Calculated properties

[r2SCAN] Th₃Ru (space group I-42m): magnetic moment = 0.00 μB per formula unit
[r2SCAN] LaY6Al2 (space group C2/m): magnetic moment per formula unit = 0.00 μB
[PBEsol] anti-NiAs-type NbN: total spin moment per formula unit = 0.00 μB
[r²SCAN+rVV10] SrCaNi3 (space group P-3m1) (remark: the magnetic order is undecided): net moment per formula unit = 0.48 μB
[LDA] VPtS₄ (space group P2/m) (remark: another spin order may be lower): total spin moment = 1.06 μB/formula unit
[OFR2] TiAg₃ (space group P6₃/mmc): magnetic moment = 0.00 μB per formula unit
[HSE06] double perovskite NaBa₂OsO₆: total magnetic moment = 0.00 μB/formula unit
[r²SCAN+rVV10] trigonal FeGa₂S₄: total spin moment = 0.00 μB/formula unit